At the r2SCAN level, Y4C5 in Pbam shows a formation enthalpy of -0.47 eV atom⁻¹.

At the r2SCAN+rVV10 level, Ba2GdGaS5 in P-1 shows a formation enthalpy of -2.07 eV atom⁻¹.

At the r2SCAN+U level, Cs$_2$Mn$_3$ScF$_{12}$ in R-3m, No. 166 shows a formation enthalpy of -3.29 eV atom⁻¹.

According to r2SCAN, YSeF in P63/mmc has a formation enthalpy of -3.18 eV atom⁻¹.

According to LDA, TiRhCu$_2$ in I4/mmm, No. 139 has a formation enthalpy of -0.40 eV atom⁻¹.

At the MACE-MPA-0 (machine-learned potential) level, Ta$_2$NiRh in Pmm2, No. 25 (1 + 1 superlattice) shows a formation enthalpy of -0.31 eV atom⁻¹.

According to r2SCAN, C12H10Cl2ZnN2O4 in P-1 (remark: doubtful: it includes the strain energy of another functional's geometry) has a formation enthalpy of -0.46 eV atom⁻¹.

According to r2SCAN, Rh$_2$PdAlSi$_2$ in Pnma, No. 62 has a formation enthalpy of -0.77 eV atom⁻¹.

At the r2SCAN level, CsRhPbH6 in P3m1 shows a formation enthalpy of -0.15 eV atom⁻¹.

At the HSE06 level, ThHf2N4 in Pnma shows a formation enthalpy of -1.73 eV atom⁻¹.

According to r2SCAN+D3(BJ), TiSnSe$_2$Te$_2$ in P2/m, No. 10 has a formation enthalpy of -0.62 eV atom⁻¹.

At the MACE-MPA-0 (machine-learned potential) level, MnAl$_2$ in P4/mmm, No. 123 shows a formation enthalpy of -0.22 eV atom⁻¹.

According to rev-vdW-DF2, YBi2Te4 in R-3m has a formation enthalpy of -0.54 eV atom⁻¹.

According to r2SCAN, Mg$_4$Co$_7$P$_6$ in Im-3m, No. 229 has a formation enthalpy of -0.54 eV atom⁻¹.

At the PBEsol level, ScZr2P in Cmcm shows a formation enthalpy of -0.88 eV atom⁻¹.

According to LDA, YScN$_2$ in C2/m, No. 12 (remark: doubtful: it includes the strain energy of another functional's geometry) has a formation enthalpy of -2.12 eV atom⁻¹.

According to r2SCAN, Ba$_3$ZnAl$_4$ in Pmmn, No. 59 has a formation enthalpy of -0.28 eV atom⁻¹.

According to rev-vdW-DF2, Sn$_2$Pb$_2$S$_2$TeSe in Pm, No. 6 has a formation enthalpy of -0.48 eV atom⁻¹.

At the PBEsol level, CaPdBi$_2$O$_6$ in R3, No. 146 shows a formation enthalpy of -1.39 eV atom⁻¹.

At the r2SCAN level, Cs$_2$Cd$_3$ZnF$_{12}$ in R-3m, No. 166 shows a formation enthalpy of -2.35 eV atom⁻¹.

At the r2SCAN+D3(BJ) level, V2TiS5Te in P3m1 shows a formation enthalpy of -1.07 eV atom⁻¹.

According to optB88-vdW, PdSi in Pm-3m, No. 221 has a formation enthalpy of -0.16 eV atom⁻¹. In the lab, PdSi (Pnma) shows a formation enthalpy of -57.7 kJ/mol (298 K).

According to r2SCAN+U, Na$_2$NpO$_3$ in C2/m, No. 12 has a formation enthalpy of -2.67 eV atom⁻¹.

At the r2SCAN level, SrGa$_3$Al$_4$ in P4/mmm, No. 123 shows a formation enthalpy of -0.24 eV atom⁻¹.

At the SG4 level, W$_5$Nb$_3$ in Pm, No. 6 (remark: doubtful: it includes the strain energy of another functional's geometry) shows a formation enthalpy of 0.12 eV atom⁻¹.

At the r2SCAN+rVV10 level, In$_3$Se$_2$ in R-3m, No. 166 shows a formation enthalpy of -0.38 eV atom⁻¹.

At the HSE06+D3(BJ) level, Sr$_3$Bi$_2$O$_4$Te$_2$ in R-3m, No. 166 (remark: doubtful: it includes the strain energy of another functional's geometry) shows a formation enthalpy of -1.70 eV atom⁻¹.

According to LDA, TaNbCN in Pmma (remark: doubtful: it includes the strain energy of another functional's geometry) has a formation enthalpy of -1.18 eV atom⁻¹.

According to r2SCAN, LaCoGeSi$_2$ in I4mm, No. 107 has a formation enthalpy of -0.60 eV atom⁻¹.

According to HSE06, NbPd$_6$Sn in P4/mmm, No. 123 (remark: doubtful: it includes the strain energy of another functional's geometry) has a formation enthalpy of -0.60 eV atom⁻¹.

At the PBEsol level, Y$_4$InS$_3$ in I4/mmm, No. 139 shows a formation enthalpy of -1.67 eV atom⁻¹.

According to HSE06, MgCu$_2$SiTe$_3$Se in Cm, No. 8 has a formation enthalpy of -0.47 eV atom⁻¹.